First-principles data

RbSrPS4 (P21/m)
functional: r2SCAN+rVV10
effective mass of electrons: 0.84 m_e

PrGdOs2P2O2 (P4mm, No. 99)
functional: HSE06
remark: 4f levels left out
calculated VBM–CBM gap: 0.00 eV

Ca2Pd7In12 (P-6, No. 174)
functional: r2SCAN
Ca 3d contribution to N(EF) in states per eV per Ca atom: 0.28
Pd 4d contribution to N(EF) in states per eV per Pd atom: 0.17
In 5s contribution to N(EF) in states per eV per In atom: 0.053
In 5p contribution to N(EF) in states per eV per In atom: 0.36

Ca2ScTaO6 (P2_1/m, No. 11)
functional: r2SCAN
V/N: 12.2 A^3/atom

Au8Ga2Si (C2/m, No. 12)
functional: r2SCAN
interband imaginary permittivity ε″ at 0.5 eV: 110
interband imaginary permittivity ε″ at 0.75 eV: 71
interband imaginary permittivity ε″ at 1 eV: 58
interband imaginary permittivity ε″ at 1.25 eV: 42
interband imaginary permittivity ε″ at 1.5 eV: 38
interband imaginary permittivity ε″ at 2 eV: 22

C8H24O4P2S (P4_2/nmc, No. 137)
functional: HSE06
calculated VBM–CBM gap: 5.79 eV

tantalum dihydride, (111) surface slab, approx. thickness 10 Å, O instead of the outermost H
functional: HSE12
calculated VBM–CBM gap: 0.00 eV

cristobalite-like GeSe2 (I-42d), electrons
functional: HSE06 + spin-orbit coupling
S at carrier concentration 1e+18 cm⁻³ and T = 600 K: -590 μV K⁻¹
S at carrier concentration 1e+19 cm⁻³ and T = 600 K: -393 μV K⁻¹
S at carrier concentration 1e+20 cm⁻³ and T = 600 K: -205 μV K⁻¹
S at carrier concentration 1e+21 cm⁻³ and T = 600 K: -86 μV K⁻¹

MnCoAs (F-43m, No. 216)
functional: r2SCAN, at 300 K with vibrations
equilibrium volume at 300 K (r2SCAN + phonons): 14.36 A^3/atom

V12MnGe3 (Pmmm, No. 47)
functional: r2SCAN
V/N: 13.2 A^3/atom

CsNaRuF6 (P312)
functional: r2SCAN
total magnetic moment per atom: 0.22 Bohr magnetons per atom

MoSTe on MoS2
functional: r2SCAN+rVV10 with HSE06 band edges
remark: this method failed a lab check: barrier for holes
VBO (MoS2 − MoSTe): -1.390 eV

double perovskite Y2NiRuO6, evaluated at temperature T = 600 K
functional: r2SCAN+U
upper cut-off frequency enclosing 50% of the integrated spectral thermal conductivity κ(ω) for 100 nm grains: 80 cm^-1
upper cut-off frequency enclosing 90% of the integrated spectral thermal conductivity κ(ω) for 100 nm grains: 274 cm^-1

MoCo2B4 (Immm)
functional: r2SCAN
intraband plasma frequency Ωp: 4.0 eV
square root of the mean-square Fermi velocity: 0.44 ×10⁶ m/s
ħω_ln: 35 meV
α²F(ω)/ω-weighted RMS phonon energy: 48 meV
Eliashberg function moment 2∫ω α²F(ω) dω: 410 meV²
phonon energy at which the cumulative electron-phonon coupling λ(ω) reaches half its total: 29 meV

Ce2AuP2O (P-1, No. 2), evaluated at temperature T = 600 K
functional: r2SCAN
median speed of the phonons responsible for heat conduction along the easiest heat-flow direction: 1.5 km/s
median relaxation time of heat-carrying phonons along the highest-κ direction: 7.5 ps

BiMgCo3O8 (R-3m)
functional: r2SCAN+U shifted to the HSE06 gap
static refractive index n(0): 2.54
high-frequency dielectric constant: 6.43
index of refraction at 589 nm: 3.07
zero-frequency electronic birefringence Δn(0): 0.319
birefringence value (Δn) at λ = 589 nm: 0.212
direct absorption edge (α = 1 μm⁻¹): 1.67 eV

Hf3Co2Rh (P4/mmm, No. 123)
functional: r2SCAN + spin-orbit coupling
anisotropy constant K: 0.30 MJ/m³
MCA energy: 0.091 meV per magnetic atom
μ₀H_K: 2.5 T
magnetic hardness parameter: 2.06
theoretical maximum energy product: 18 kJ/m³
spin part of the magnetisation: 0.30 T

orthorhombic ZnGeN2(010) on a HfO2(010) [Pbca] substrate
functional: r2SCAN+rVV10 with HSE06 band edges
VBO (ZnGeN2 − HfO2): 1.45 eV
CBO (ZnGeN2 − HfO2): -1.30 eV

InNiGe (F-43m), (110) surface, 10.4 Å film
functional: vdW-DF3-opt2
calculated VBM–CBM gap: 0.00 eV

CsPd2F5 (Imma, No. 74)
functional: r2SCAN
bulk modulus B0: 40 GPa

Sr3Pd2O6 (C2/c, No. 15), evaluated at temperature T = 600 K
functional: r2SCAN
a-axis lattice thermal conductivity: 2.9 W/mK
b-axis lattice thermal conductivity: 1.9 W/mK
κL along c: 3.0 W/mK

Rb2YZn3F12 (R-3m)
functional: r2SCAN
ε′(633 nm): 1.5
ε″(633 nm): 0.34

Mg2Cd2Zn2Se5S (C2, No. 5)
functional: r2SCAN
density: 4.556 g cm⁻³
mean nearest-neighbor separation: 2.492 Å
lattice parameter along the a axis: 5.852 Å
unit-cell edge length b: 17.70 Å
lattice parameter c: 5.851 Å
lattice angle β of the conventional cell: 90.10 °

K/InAlP2(110) interface
functional: r2SCAN
energy per unit interface area: -0.05 J/m^2

MnRh2Sn (I4/mmm, No. 139)
functional: SevenNet-0 (machine-learned potential)
ΔHf: -0.45 eV atom⁻¹

Rb2CuP (Cmcm, No. 63)
functional: r2SCAN+rVV10
calculated VBM–CBM gap: 1.29 eV

wurtzite gallium(III) phosphide, C_{P}
functional: HSE06
acceptor level (0/−) above Ev: 0.06 eV
acceptor level (0/−) below Ec: 2.11 eV
lab value: GaP (F-43m): defect level above the valence band = 54 meV (for C, acceptor, P site), defect level above the valence band = 0.054 eV (for C, acceptor)

BiCu6O8 (Fm-3m, No. 225)
functional: r2SCAN
bulk/shear modulus ratio: 3.25
longitudinal elastic wave velocity (vl): 5.75 km/s
transverse speed of sound: 2.69 km/s
Debye sound velocity vD: 3.02 km/s
θ_Debye: 379 K
amorphous limit of the lattice thermal conductivity: 1.1 W/mK

Al2BPAs2 (P3m1, No. 156)
functional: LDA (VWN)
directionally averaged hole effective mass (harmonic mean): 0.237 m_e

ordered FeSe1.5S0.5 (Pm, No. 6)
functional: r2SCAN
mean onsite force constant of the iron atoms: 251 N/m
mean onsite force constant of the selenium atoms: 210 N/m
mean onsite force constant of the sulfur atoms: 180 N/m

alpha-quartz GeO2 (P3121), Hf on Ge's site next to a vacancy of Ge
functional: r2SCAN
remark: Hf_Ge–v_Ge(-2) can rearrange into a lower defect
metastable triple acceptor level (2−/3−) above Ev: 3.90 eV

InNiO3 (Pnma), (001) surface, 10.2 Å film
functional: PBEsol+DMFT
maximum long-time d-shell magnetic moment in the paramagnetic phase: 1.037 Bohr magnetons
max. instantaneous d moment: 1.450 Bohr magnetons